DFT results

r2SCAN+rVV10 gives the (331) surface of Sc2AgTl [Fm-3m] a surface energy γ of 1.4 J m-2.
r2SCAN+U predicts that the (321) face of Cu3AgO2 [I4132, cubic] (remark: may be polar) has a surface energy γ of 0.9 J m-2.